First-principles data

- Sr2MnO2Cl2 (I4/mmm): r2SCAN+rVV10 (remark: other calculations of this phase find no net moment) net moment 4.99 μB/formula unit
- Zr2N2Te (P6_3/mmc): r2SCAN+rVV10 M_tot 0.00 μB per formula unit
- LaSbFe2O6 (R32): PBE (remark: another spin order may be lower) magnetic moment 6.40 μB per formula unit
- RbNaIn2O4 (R-3m): r2SCAN magnetic moment per formula unit 0.00 μB
- α-GaTe: r2SCAN+D4 magnetic moment 0.00 μB per formula unit
- TlBa2NbO6 (R-3m): HSE06 total spin moment 0.00 μB/formula unit
- CeMnON (Pmc21): r2SCAN net magnetic moment 0.00 μB/formula unit
- CaTiAsBr (Pmm2): PBE (remark: another spin order may be lower) M_tot per f.u. 1.82 μB